crystal, symmetry, functional, result
cubic Ge1 O6 Sr2 Ti1, No. 225, DFT (LDA), elastic constant C44 132.1 GPa; Poisson's ratio (Hill average) 0.242; longitudinal speed of sound in a polycrystal 8.052 km/s; transverse speed of sound in a polycrystal 4.699 km/s; elastic Debye temperature 693.6 K
NaAgGa2S4, I-42m, MACE-MPA-0 (machine-learned potential), elastic constant C44 14.83 GPa; Poisson's ratio (Hill average) 0.353; longitudinal speed of sound in a polycrystal 4.512 km/s; transverse speed of sound in a polycrystal 2.150 km/s; elastic Debye temperature 253.4 K
cubic Cu3 Nb1, No. 225, DFT (r2SCAN), elastic constant C44 101.0 GPa; Poisson's ratio (Hill average) 0.361
trigonal Ga3 In1 P3 Sb1, No. 156, PET-OMAD-S (machine-learned potential), elastic constant C44 26.43 GPa; Poisson's ratio (Hill average) 0.288; Vickers hardness (empirical estimate) 4.861 GPa; longitudinal speed of sound in a polycrystal 4.757 km/s; transverse speed of sound in a polycrystal 2.595 km/s; elastic Debye temperature 301.3 K